When Al<sub>3</sub>Si (space group P2/c, No. 13) is calculated with r2SCAN meta-GGA, the crystallographic density D<sub>x</sub> is 2.61 g/cm^3, the formation energy ΔE<sub>cp</sub> relative to the most competing phases is 87 meV/atom, the cohesive energy E<sub>c</sub> is 3.77 eV per atom and the electronic DOS g(E<sub>F</sub>) is 0.33 per eV per atom.
We ran r2SCAN meta-GGA on ScMn<sub>2</sub>Ga<sub>5</sub> (space group I4/mmm, No. 139) and found that its crystallographic density D<sub>x</sub> is 6.73 g/cm^3, its formation energy ΔE<sub>cp</sub> relative to the most competing phases is 6 meV/atom, its cohesive energy E<sub>c</sub> is 3.45 eV per atom and its electronic DOS g(E<sub>F</sub>) is 0.30 per eV per atom.
We ran r2SCAN+rVV10 on SrBi<sub>2</sub>O<sub>6</sub> (space group P-31m, No. 162) and found that its crystallographic density D<sub>x</sub> is 7.03 g/cm^3, its formation energy ΔE<sub>cp</sub> relative to the most competing phases is 34 meV/atom and its cohesive energy E<sub>c</sub> is 4.23 eV per atom.
We ran r2SCAN meta-GGA on MgCu<sub>4</sub>Sn (space group F-43m, No. 216) and found that its crystallographic density D<sub>x</sub> is 7.73 g/cm^3, its formation energy ΔE<sub>cp</sub> relative to the most competing phases is -23 meV/atom, its cohesive energy E<sub>c</sub> is 3.54 eV per atom and its electronic DOS g(E<sub>F</sub>) is 0.14 per eV per atom.